Simulation summary

We ran DFT-r2SCAN on AlV4Se8 (space group F-43m, No. 216) and found that its volume dependence of the magnetic moment, ∂ln m/∂ln V is 0.45 and its bulk modulus −V(∂P/∂V) is 69.6 GPa.
We ran DFT-r2SCAN on NbFeCo2 (space group P4/mmm, No. 123) and found that its volume dependence of the magnetic moment, ∂ln m/∂ln V is 0.51 and its bulk modulus −V(∂P/∂V) is 187 GPa.
We ran DFT-r2SCAN on Mn3Te4 (space group C2/m, No. 12) and found that its volume dependence of the magnetic moment, ∂ln m/∂ln V is 0.36 and its bulk modulus −V(∂P/∂V) is 45.9 GPa.
We ran DFT-r2SCAN on GaMo4Te4Se4 (space group F-43m, No. 216) and found that its volume dependence of the magnetic moment, ∂ln m/∂ln V is 0.60 and its bulk modulus −V(∂P/∂V) is 65.1 GPa.
When Co4RuAl5 (space group P4/mmm, No. 123) is calculated with DFT-r2SCAN, the volume dependence of the magnetic moment, ∂ln m/∂ln V is 5.82 and the bulk modulus −V(∂P/∂V) is 176 GPa.
We ran DFT-r2SCAN on Y3MnAu5 (space group R-3, No. 148) and found that its volume dependence of the magnetic moment, ∂ln m/∂ln V is 0.25 and its bulk modulus −V(∂P/∂V) is 99.1 GPa.
We ran DFT-r2SCAN on Zr4CoCuP2 (space group Pm) and found that its volume dependence of the magnetic moment, ∂ln m/∂ln V is 4.18 and its bulk modulus −V(∂P/∂V) is 151 GPa.
We ran DFT-r2SCAN on Co3Ni (space group R-3m, No. 166) and found that its volume dependence of the magnetic moment, ∂ln m/∂ln V is 0.46 and its bulk modulus −V(∂P/∂V) is 220 GPa.
When Ca5Cu (space group Pmma) is calculated with DFT-r2SCAN, the volume dependence of the magnetic moment, ∂ln m/∂ln V is -0.40 and the bulk modulus −V(∂P/∂V) is 19.9 GPa.
We ran DFT-r2SCAN on Gd6Co2Ga (space group Immm, No. 71) and found that its volume dependence of the magnetic moment, ∂ln m/∂ln V is 0.27 and its bulk modulus −V(∂P/∂V) is 49.1 GPa.
When Ni2Si(P2O7)2 (space group C2/c, No. 15) is calculated with r2SCAN+U, the volume dependence of the magnetic moment, ∂ln m/∂ln V is 0.00 and the bulk modulus −V(∂P/∂V) is 76.0 GPa.
When YSc2Fe9 (space group R-3m, No. 166) is calculated with DFT-r2SCAN, the volume dependence of the magnetic moment, ∂ln m/∂ln V is 0.79 and the bulk modulus −V(∂P/∂V) is 118 GPa.
When CrMn2CuN (space group P-4m2) is calculated with DFT-r2SCAN, the volume dependence of the magnetic moment, ∂ln m/∂ln V is 0.80 and the bulk modulus −V(∂P/∂V) is 129 GPa.